When ordered Mg<sub>0.5</sub>Zn<sub>0.5</sub>S<sub>0.5</sub>Se<sub>0.5</sub> (space group No. 156) (at 6 GPa) is calculated with DFT (LDA), the direction-averaged hole mass m<sub>h</sub> (harmonic mean) is 0.506 mₑ.

When ordered Sc<sub>0.25</sub>In<sub>0.25</sub>Al<sub>0.5</sub>N (space group No. 99) is calculated with DFT-PBEsol (remark: doubtful), the direction-averaged hole mass m<sub>h</sub> (harmonic mean) is 0.549 mₑ.

We ran r2SCAN+rVV10 on Li<sub>4</sub>H<sub>3</sub>Cl (space group No. 221) (remark: doubtful) and found that its direction-averaged hole mass m<sub>h</sub> (harmonic mean) is 1.541 mₑ.

We ran DFT-PBE on ordered Na<sub>0.75</sub>Li<sub>0.25</sub>Br<sub>0.25</sub>Cl<sub>0.75</sub> (space group No. 46) (remark: doubtful) and found that its direction-averaged hole mass m<sub>h</sub> (harmonic mean) is 2.156 mₑ.